Simulation summary

| formula | space group | method | remark | result |
|---|---|---|---|---|
| AlZnCo2 | P4/mmm | r2SCAN meta-GGA | - | average cobalt spin moment with its induced spin polarisation included 0.89 Bohr magnetons |
| MnZr3N | Cmcm | r2SCAN meta-GGA | With all its spins parallel, the crystal lies 41 meV per spin above this order in r2SCAN, which is far less than in the model. So its spins don't follow the model, and none of these values can be relied on | average manganese spin moment with its induced spin polarisation included 3.27 Bohr magnetons |